Calculated properties

ZnCo4S8 (F-43m, No. 216) by r2SCAN -> field gradient Vzz (Zn) 0.00 ×10²¹ V/m², field gradient Vzz (Co) -1.70 ×10²¹ V/m², field gradient's asymmetry (Co) 0.00, quadrupole coupling size (Co) 17.2 MHz, highest NQR line (Co) 3.69 MHz